DFT results

According to r2SCAN, Ra2LuIrO6 (Fm-3m) has an energy above the convex hull of 0.0 meV atom⁻¹, a crystal binding energy relative to isolated atoms of 5.70 eV atom⁻¹, an electronic DOS g(E_F) of 0.30 per eV per atom, an unenhanced Sommerfeld coefficient γ of 7.1 mJ/(mol K²), a calculated density of 10.35 g/cc and a formation enthalpy with spin-orbit coupling of -2.565 eV atom⁻¹.
According to r2SCAN, Y3Co8Cu (R3m) has an energy above the convex hull of 100 meV atom⁻¹, a crystal binding energy relative to isolated atoms of 4.55 eV atom⁻¹, an electronic DOS g(E_F) of 0.85 per eV per atom, an unenhanced Sommerfeld coefficient γ of 24.1 mJ/(mol K²) and a calculated density of 7.60 g/cc.